| compound | symmetry | method | calculated E_gap [eV] |
|---|---|---|---|
| trigonal Zr(HPO₃)₂ | P3̄m1 | HSE | 6.07 |